First-principles data

When a native zirconium interstitial in Zr$_5$Ti$_7$O$_{24}$ (Pc) is calculated with hybrid DFT (HSE06), the transition level above valence band (+4/+3) is 3.56 eV, the transition level below conduction band (+4/+3) is 1.28 eV, the transition level above valence band (+3/+2) is 4.46 eV and the transition level below conduction band (+3/+2) is 0.38 eV.

When zinc incorporated on the copper sublattice in LiCuCO$_3$ (P2$_1$/c) is calculated with hybrid DFT (HSE06), the transition level above valence band (+1/0) is 1.68 eV, the transition level below conduction band (+1/0) is 1.88 eV, the transition level above valence band (0/-1) is 1.90 eV and the transition level below conduction band (0/-1) is 1.67 eV.

When Li on Sr's site in SrHg2O2Cl2 (P21/c) is calculated with hybrid DFT (HSE06) (remark: further charges may be stable), the transition level above valence band (+1/0) is 0.15 eV, the transition level below conduction band (+1/0) is 2.93 eV, the transition level above valence band (0/-1) is 0.64 eV and the transition level below conduction band (0/-1) is 2.44 eV.

When antisite selenium on the mercury sublattice in ordered Hg$_{0.5}$Zn$_{0.5}$Se (Pna2$_1$) is calculated with r2SCAN+rVV10 with HSE06 band edges, the transition level above valence band (+2/+1) is 0.08 eV, the transition level below conduction band (+2/+1) is 0.99 eV, the transition level above valence band (+1/0) is 0.22 eV and the transition level below conduction band (+1/0) is 0.85 eV.